Simulation summary

[r²SCAN+rVV10] Pmn21 WTe2(001) on R-3m Sr2NBr(10-14): smallest cross-interface atomic separation = 3.54 Å, interface dipole = 1.54 eV
[r²SCAN+rVV10] LaRh2 (111) (Fd-3m)/HfO2 (111) (Fm-3m): smallest cross-interface atomic separation = 2.12 Å, interface dipole = -0.86 eV
[r²SCAN+rVV10] Fm-3m YSe(100) on Fm-3m CrN(100): smallest cross-interface atomic separation = 2.32 Å, interface dipole = -1.17 eV
[r²SCAN+rVV10] YP (100) (Fm-3m)/KLaTe2 (01-12) (R-3m): smallest cross-interface atomic separation = 3.12 Å, interface dipole = -0.178 eV